We ran DFT-r2SCAN on Ca3Ga4Al7 in C2/m and found that its density of states at the Fermi energy is 0.24 per eV per atom.

We ran DFT-r2SCAN on Mg3Ag12Al in P4/mmm and found that its density of states at the Fermi energy is 0.27 per eV per atom.

We ran DFT-r2SCAN on ScNiPd in C2/m and found that its density of states at the Fermi energy is 0.40 per eV per atom.

We ran DFT-r2SCAN on Sc2MoAg in P4/mmm and found that its density of states at the Fermi energy is 0.81 per eV per atom.

When CaLaCo4B4 in P4/mmm is calculated with DFT-r2SCAN, the density of states at the Fermi energy is 0.35 per eV per atom.

We ran DFT-r2SCAN on Cr2GaC in P63/mmc and found that its density of states at the Fermi energy is 0.37 per eV per atom.

We ran DFT-r2SCAN on CaNiIn2 in Cmcm and found that its density of states at the Fermi energy is 0.46 per eV per atom.

We ran DFT-r2SCAN on NbMnNi2 in P4/mmm and found that its density of states at the Fermi energy is 0.42 per eV per atom.

We ran DFT-r2SCAN on TaNbGaB in P-3m1 and found that its density of states at the Fermi energy is 0.22 per eV per atom.

When Hf3ZrSb2P2 in P3m1 is calculated with DFT-r2SCAN, the density of states at the Fermi energy is 0.22 per eV per atom.

We ran DFT-r2SCAN on Y2Ga9Al in P4/mmm and found that its density of states at the Fermi energy is 0.38 per eV per atom.

We ran DFT-r2SCAN on SrPd3AgAu in P-6m2 and found that its density of states at the Fermi energy is 0.37 per eV per atom.

When La2ZnGe6 in Cmce is calculated with DFT-r2SCAN, the density of states at the Fermi energy is 0.33 per eV per atom.

When ZrCo4Pt in F-43m is calculated with DFT-r2SCAN, the density of states at the Fermi energy is 1.17 per eV per atom.

We ran DFT-r2SCAN on FePd4ZnGa2 in P4/mmm and found that its density of states at the Fermi energy is 0.41 per eV per atom.

We ran DFT-r2SCAN on Pd9Pt2Sb in P4/mmm and found that its density of states at the Fermi energy is 0.99 per eV per atom.

When Sr5Au2Ge2 in Cmce is calculated with DFT-r2SCAN, the density of states at the Fermi energy is 0.64 per eV per atom.

We ran DFT-r2SCAN on Y3Mg3PtSi2 in P-62m and found that its density of states at the Fermi energy is 0.32 per eV per atom.

When Sr2Ag3Sn in Pmc21 is calculated with DFT-r2SCAN, the density of states at the Fermi energy is 0.63 per eV per atom.

When Ta5Ge3B in P63/mcm is calculated with DFT-r2SCAN, the density of states at the Fermi energy is 0.43 per eV per atom.

We ran DFT-r2SCAN on La2AgZn3Al4 in P-4m2 and found that its density of states at the Fermi energy is 0.34 per eV per atom.

When PtCu6Au5 in Immm is calculated with DFT-r2SCAN, the density of states at the Fermi energy is 0.24 per eV per atom.

When Ba3La3MgSe8 in R-3m is calculated with r2SCAN+rVV10, the density of states at the Fermi energy is 0.26 per eV per atom.

When NiPtAu2Sn6 in P21/c is calculated with DFT-r2SCAN, the density of states at the Fermi energy is 0.36 per eV per atom.

When MgPt4Ge2 in P42/mnm is calculated with DFT-r2SCAN, the density of states at the Fermi energy is 0.49 per eV per atom.

When Zr2Ir5Ga in Pbam is calculated with DFT-r2SCAN, the density of states at the Fermi energy is 0.50 per eV per atom.

When TiNbIn in C2/m is calculated with DFT-r2SCAN, the density of states at the Fermi energy is 0.72 per eV per atom.

We ran DFT-r2SCAN on Zr10Zn3Bi3 in P-62m and found that its density of states at the Fermi energy is 0.34 per eV per atom.

When YbZnF4 in P21/c is calculated with DFT-r2SCAN, the density of states at the Fermi energy is 0.93 per eV per atom.

We ran DFT-r2SCAN on Y2Cr4Ge3C3 in C2/c and found that its density of states at the Fermi energy is 0.19 per eV per atom.

We ran DFT-r2SCAN on Sc6O5N in C2/m and found that its density of states at the Fermi energy is 0.33 per eV per atom.

We ran DFT-r2SCAN on La2Pd4Sn3 in Cmce and found that its density of states at the Fermi energy is 0.35 per eV per atom.